crystal  symmetry  functional  remark  result
CdGaSbS  No. 160  PET-OMat-S (machine-learned potential)  -  volume 28 Å³/atom
F-43m CdTe(100)/F-43m AgI(100) heterointerface, fit 2  -  r2SCAN+rVV10  not checked against measurements  valence offset (film less substrate) -0.29 eV; conduction offset (film less substrate) -0.91 eV
P4_2/mnm IrO2(100) grown on Pnma CaSc2O4(100), fit 3  -  r2SCAN+rVV10  -  shortest distance across 1.96 Å; interface dipole 2.07 eV
Na2Sn3I8  No. 12  r2SCAN+rVV10  -  net magnetic moment 0.0 μB/atom
Pb4MgS2Se3  No. 166  r2SCAN meta-GGA  -  bulk modulus 57 GPa
Co3CuInBi  No. 156  TM  doubtful: it includes the strain energy of another functional's geometry  formation energy 0.3 eV/atom
TaNbO4  P2/c  r2SCAN meta-GGA  -  interband ε2 (0.5 eV) 6.6; interband ε2 (0.75 eV) 9.4; interband ε2 (1 eV) 9.3; interband ε2 (1.25 eV) 12; interband ε2 (1.5 eV) 13; interband ε2 (2 eV) 7.4
HfPtCu  No. 63  r2SCAN meta-GGA  -  unscreened plasma energy of free electrons 4.81 eV; least unscreened plasma energy over polarisations 3.25 eV; lowest plasmon 14.79 eV; plasmonic quality −ε1/ε2 at 633 nm 0.21; sunlight absorbed by an opaque piece 43 %; daylight through a 10 nm film 36 %
Fr3CoO3  P21/m  r2SCAN+U+rVV10  -  mean Bader charge (Fr) 0.83 e; mean Bader charge (Co) 1.31 e; mean Bader charge (O) -1.26 e
LiCuIn2S4  I-4  AFQMC on cohesion (with the RPA's size correction)  -  cohesive energy by AFQMC 3.72 eV per atom; share of the cohesive energy that comes from correlation 39.9 %
VMo2Te6  No. 12  r2SCAN+rVV10  -  exfoliation energy 22.7 meV/Å²; exfoliation energy 87 meV/atom; exfoliation energy from a better stacking 23.3 meV/Å²; layer states at Fermi level 0.39 per eV per atom; layer work function 4.96 eV
OsGe2  No. 12  r2SCAN meta-GGA  -  shear modulus 120 GPa; Young's modulus 294 GPa
Tl3TiCl6  No. 14  r2SCAN+U+rVV10  -  electron mass (at 20° from [101]) 6.6 m_e; electron mass (along b) 6.8 m_e; electron mass (at 14° from [10−1]) 8.9 m_e
BaPt3Ag2  No. 191  r2SCAN meta-GGA  -  absorption of a small sphere in water (400 to 700 nm) 16 μm²/μm³; absorption of a small sphere in water (700 to 1350 nm) 3.9 μm²/μm³
AgGa5Bi  No. 123  r2SCAN meta-GGA  -  interband ε2 (3 eV) 8.3; interband ε2 (5 eV) 3.3
In4GeTe4  No. 217  r2SCAN+rVV10  -  shear modulus 14 GPa; Young's modulus 37 GPa